Calculated properties

## PbSnO₃/LaScO₃ heterojunction, coherently strained to (001)-oriented KTaO₃
a dielectric-dependent hybrid + spin-orbit coupling results
remark: this method failed a lab check: barrier for electrons
electron barrier from PbSnO₃ into LaScO₃: 2.633 eV

## Si0.125Ge0.875/Si0.6875Ge0.3125 on Si0.125Ge0.875(001)
HSE06 + spin-orbit coupling results
electron barrier from Si₀.₁₂₅Ge₀.₈₇₅ into Si₀.₆₈₇₅Ge₀.₃₁₂₅: -0.521 eV
hole barrier from Si₀.₁₂₅Ge₀.₈₇₅ into Si₀.₆₈₇₅Ge₀.₃₁₂₅: 0.311 eV
calculated bandgap of Si₀.₁₂₅Ge₀.₈₇₅: 0.859 eV
calculated bandgap of Si₀.₆₈₇₅Ge₀.₃₁₂₅: 0.649 eV

## Zn₀.₃₇₅Cd₀.₆₂₅S₀.₂₅Se₀.₇₅/Cd₀.₁₂₅Mg₀.₈₇₅S₀.₅Se₀.₅ heterojunction, coherently strained to (001)-oriented InP
HSE06 + spin-orbit coupling results
electron barrier from Zn₀.₃₇₅Cd₀.₆₂₅S₀.₂₅Se₀.₇₅ into Cd₀.₁₂₅Mg₀.₈₇₅S₀.₅Se₀.₅: 0.883 eV
hole barrier from Zn₀.₃₇₅Cd₀.₆₂₅S₀.₂₅Se₀.₇₅ into Cd₀.₁₂₅Mg₀.₈₇₅S₀.₅Se₀.₅: 0.781 eV
calculated bandgap of Zn₀.₃₇₅Cd₀.₆₂₅S₀.₂₅Se₀.₇₅: 1.765 eV
calculated bandgap of Cd₀.₁₂₅Mg₀.₈₇₅S₀.₅Se₀.₅: 3.429 eV

## Sr0.5Pb0.5ZrO3/PbZr0.25Sn0.75O3 on BaSnO3(001)
a dielectric-dependent hybrid + spin-orbit coupling results
remark: this method failed a lab check: barrier for electrons
electron barrier from Sr₀.₅Pb₀.₅ZrO₃ into PbZr₀.₂₅Sn₀.₇₅O₃: -1.216 eV

## LaScO3/KNbO3 on K0.5Ag0.5Ta0.5Sb0.5O3(001)
a dielectric-dependent hybrid + spin-orbit coupling results
remark: this method failed a lab check: barrier for electrons
electron barrier from LaScO₃ into KNbO₃: -3.318 eV

## ZnS₁₋ₓSeₓ (x = 0.125)/ZnS heterojunction, coherently strained to (001)-oriented ZnS
HSE06 + spin-orbit coupling results
electron barrier from ZnS₀.₈₇₅Se₀.₁₂₅ into ZnS: 0.031 eV
hole barrier from ZnS₀.₈₇₅Se₀.₁₂₅ into ZnS: 0.177 eV
calculated bandgap of ZnS₀.₈₇₅Se₀.₁₂₅: 3.180 eV
calculated bandgap of ZnS: 3.388 eV

## AlAs0.4375Sb0.5625/In0.5625Ga0.4375As on In0.6875Ga0.3125As(001)
HSE06 + spin-orbit coupling results
electron barrier from AlAs₀.₄₃₇₅Sb₀.₅₆₂₅ into In₀.₅₆₂₅Ga₀.₄₃₇₅As: -0.957 eV
hole barrier from AlAs₀.₄₃₇₅Sb₀.₅₆₂₅ into In₀.₅₆₂₅Ga₀.₄₃₇₅As: -0.055 eV
calculated bandgap of AlAs₀.₄₃₇₅Sb₀.₅₆₂₅: 1.511 eV
calculated bandgap of In₀.₅₆₂₅Ga₀.₄₃₇₅As: 0.499 eV

## β-Ga2O3/β-Al1.25In0.25Ga0.5O3 on β-Ga2O3(−201)
a dielectric-dependent hybrid + spin-orbit coupling results
electron barrier from β-Ga₂O₃ into β-Al₁.₂₅In₀.₂₅Ga₀.₅O₃: 0.778 eV
calculated bandgap of β-Ga₂O₃: 5.05 eV
calculated bandgap of β-Al₁.₂₅In₀.₂₅Ga₀.₅O₃: 5.96 eV